Computed values

Within r2SCAN with HSE06 band edges, the V$_3$Si–InP(100) interface (remark: this method failed a lab check: a barrier's change between two contacts on one III–V crystal; this method failed a lab check: a barrier's change between two nitrides or other such compounds on Si or Ge) is found to have an electron barrier height of 0.52 eV and a hole barrier height of 0.82 eV.
a-Be$_{0.7}$Ga$_{0.3}$O$_{1.15}$ in contact with GaN was studied in r2SCAN with hybrid band edges (remark: a learned potential made the glass; this method failed a lab check: barrier for electrons), where its electron barrier height equals 1.717 eV.
Within r2SCAN+rVV10 with HSE06 band edges, P-4m2 InGaAs$_2$(100) [zincblende (110)] covered by P6$_4$22 TaSi$_2$(0001) (remark: this method failed a lab check: a barrier's change between two metals on one substrate) is found to have an electron barrier height of -0.10 eV and a hole barrier height of 0.66 eV.
Within r2SCAN with HSE06 band edges, TaRh3 on c-BN(001) (remark: this method failed its lab check) is found to have an electron barrier height of 3.25 eV and a hole barrier height of 2.54 eV.
the Ni$_2$Ge–InGaAs$_2$(001) interface was studied in r2SCAN with HSE06 band edges (remark: this method failed a lab check: a barrier's change between two contacts on one III–V crystal; this method failed a lab check: a barrier's change between two nitrides or other such compounds on Si or Ge), where its electron barrier height equals 0.14 eV and its hole barrier height equals 0.38 eV.
Ag(111) on ZrO2(210) (polar orthorhombic hafnia structure) was studied in r2SCAN+rVV10 with HSE06 band edges, where its electron barrier height equals 2.15 eV.
Within r2SCAN with HSE06 band edges, the ZrCu$_5$–6H-SiC(0001) interface (remark: this method failed its lab check) is found to have an electron barrier height of 1.42 eV and a hole barrier height of 1.49 eV.
Within r2SCAN with HSE06 band edges, Lu3Si5 on GaSb(110) (remark: this method failed a lab check: a barrier's change between two contacts on one III–V crystal; this method failed a lab check: a barrier's change between two nitrides or other such compounds on Si or Ge) is found to have an electron barrier height of 0.13 eV and a hole barrier height of 0.41 eV.
Within r2SCAN+rVV10 with HSE06 band edges, Pnnm RuAs$_2$(101) covered by P4/mmm BaNb$_4$O$_6$(001) (remark: this method failed a lab check: a barrier's change between two metals on one substrate) is found to have an electron barrier height of 0.27 eV and a hole barrier height of 0.73 eV.
I4/mmm HfH2(101) on P41212 TeO2(101) was studied in r2SCAN+rVV10 with HSE06 band edges (remark: this method failed a lab check: a barrier's change between two metals on one substrate), where its electron barrier height equals 1.06 eV and its hole barrier height equals 3.07 eV.
Within r2SCAN+rVV10 with HSE06 band edges, Fm-3m YN(100) covered by R-3m Bi(01-12) (remark: this method failed a lab check: a barrier's change between two metals on one substrate) is found to have an electron barrier height of 0.30 eV and a hole barrier height of 0.76 eV.
monolayer MoSSe (Se side down) on Au(110) was studied in r2SCAN+rVV10 with HSE06 band edges (remark: this method failed a lab check: a barrier's change between two contacts, against spectra), where its electron barrier height equals 0.740 eV and its hole barrier height equals 1.21 eV.
P6$_3$mc AlN(10-10) covered by P6/mmm ThNi$_2$(10-11) was studied in r2SCAN+rVV10 with HSE06 band edges (remark: this method failed a lab check: a barrier's change between two metals on one substrate), where its electron barrier height equals 2.86 eV and its hole barrier height equals 2.78 eV.
the Zr$_3$Cu$_4$Si$_2$–AlP(110) interface was studied in r2SCAN with HSE06 band edges (remark: this method failed its lab check), where its electron barrier height equals 0.58 eV and its hole barrier height equals 1.68 eV.
the TiRe–InGaAs$_2$(001) interface was studied in r2SCAN with HSE06 band edges (remark: this method failed its lab check), where its electron barrier height equals -0.22 eV and its hole barrier height equals 0.74 eV.
Within r2SCAN+rVV10 with HSE06 band edges, I4$_1$/a BaMoO$_4$(101) covered by Pnma PdSi(011) (remark: this method failed a lab check: a barrier's change between two metals on one substrate) is found to have an electron barrier height of 0.60 eV and a hole barrier height of 4.93 eV.
the Ti$_5$Si$_3$–diamond(111) interface was studied in r2SCAN with HSE06 band edges (remark: this method failed its lab check), where its electron barrier height equals 4.14 eV and its hole barrier height equals 1.16 eV.
Within r2SCAN+rVV10 with HSE06 band edges, monolayer GaS on Ti2CCl2 (remark: this method failed a lab check: a barrier's change between two contacts, against spectra) is found to have an electron barrier height of 1.044 eV and a hole barrier height of 2.23 eV.
Within r2SCAN, As in place of Si at the interface of CoSi2(111) on Si(111), type B (1.95×10¹⁴ per cm²) (remark: an idealized interface; this method failed its lab check) is found to have an n-type Schottky barrier Φ$_{Bn}$ of 0.29 eV and a hole barrier height of 0.49 eV.
Within r2SCAN+rVV10 with HSE06 band edges, Pnma GeSe(100) covered by I4/mmm In(101) (remark: this method failed a lab check: a barrier's change between two metals on one substrate) is found to have an electron barrier height of 0.55 eV and a hole barrier height of 0.78 eV.
C2/m HgCdO$_2$(100) covered by Pnma NiSi(011) was studied in r2SCAN+rVV10 with HSE06 band edges (remark: this method failed a lab check: a barrier's change between two metals on one substrate), where its electron barrier height equals 0.154 eV and its hole barrier height equals 1.70 eV.
P-43m Cu$_3$VSe$_4$(110) covered by Fm-3m Pt(110), lattice match 2 was studied in r2SCAN+rVV10 with HSE06 band edges (remark: this method failed a lab check: a barrier's change between two metals on one substrate), where its electron barrier height equals 0.819 eV and its hole barrier height equals 0.877 eV.
Within r2SCAN+rVV10 with HSE06 band edges, monolayer h-BN on Y(10-10) is found to have an electron barrier height of 1.314 eV and a hole barrier height of 4.307 eV.
Within r2SCAN+rVV10 with HSE06 band edges, a Pb(111)/Ti-terminated CaTiO$_3$(010) stack is found to have an electron barrier height of 0.376 eV.